Computed values

Q: What does r2SCAN+rVV10 give for the Y₃Ge₅(001)/Pt(110) interface, coincidence cell 4?
A: The ideal work of separation is 4.20 J/m2, the shortest interatomic distance across the interface is 2.44 angstrom and the V_CPD is -1.05 eV.

Q: What does r2SCAN+rVV10 give for the Cs(111)/Pa(110) interface?
A: The ideal work of separation is 0.68 J/m2, the shortest interatomic distance across the interface is 3.84 angstrom and the V_CPD is -1.64 eV.

Q: What does r2SCAN+rVV10 give for the TiN(100)/rhombohedral LaAlO₃(11-20) interface (remark: this method failed a lab check: work of separation)?
A: The ideal work of separation is 1.30 J/m2.

Q: What does r2SCAN+rVV10 give for the Nb(110)/cubic CdS(110) interface (remark: this method failed a lab check: work of separation)?
A: The ideal work of separation is 2.39 J/m2.

Q: What does r2SCAN+rVV10 give for Ia-3 Lu2O3(100) on R-3 ZnPdF6(01-12)?
A: The ideal work of separation is 1.88 J/m2, the shortest interatomic distance across the interface is 1.85 angstrom and the interface dipole barrier is -3.04 eV.

Q: What does r2SCAN+rVV10 give for the Y₂C(10-14)/rhombohedral Ga₂O₃(01-12) interface (remark: this method failed a lab check: work of separation)?
A: The ideal work of separation is 3.49 J/m2.

Task: estimate the r2SCAN+rVV10 result for the ZnSe(110)/IrP₃(110) interface.
Answer: ideal work of separation 1.27 J/m2, shortest interatomic distance across the interface 2.34 angstrom and interface dipole barrier 0.521 eV

Task: estimate the r2SCAN+rVV10 result for the cubic ZnS(110)/Mg₂Sn(110) interface.
Answer: ideal work of separation 0.58 J/m2, shortest interatomic distance across the interface 2.42 angstrom and interface dipole barrier 1.17 eV

Task: estimate the r2SCAN+rVV10 result for Pnma TiSi(001) on Pmn21 Cu2CdGeS4(010) (remark: this method failed a lab check: work of separation).
Answer: ideal work of separation 1.15 J/m2

Q: What does r2SCAN+rVV10 give for the Y₂BiO₂(101)/Cs₂ZrCl₆(100) interface (remark: this method failed a lab check: work of separation)?
A: The ideal work of separation is 0.36 J/m2.

Task: estimate the r2SCAN+rVV10 result for the ZnTe(110)/cubic GeTe(100) interface, coincidence cell 3.
Answer: ideal work of separation 0.398 J/m2, shortest interatomic distance across the interface 2.71 angstrom and interface dipole barrier 0.342 eV

Q: What does r2SCAN+rVV10 give for the Na₂S(111)/Na₂Se(111) interface?
A: The ideal work of separation is 0.693 J/m2, the shortest interatomic distance across the interface is 2.78 angstrom and the interface dipole barrier is -0.0707 eV.